According to r2SCAN+rVV10, BaSr3Bi2O in I4mm (at 600 K) has a third-order anharmonic force in classically sampled thermal configurations as a percent of the harmonic force of 24, a four-phonon share of heat-carrying phonon scattering in per cent of 15 and a coherence contribution to lattice thermal conductivity in percent of 10.